Computed values

1. Ca4LaO(BO3)3 in Cm: SCAN unit cell volume 460.8 Å³, number of formula units Z 2
2. Ti4CuZn in P4/mmm: r²SCAN volume of the unit cell 93.82 Å³, number of formula units Z 1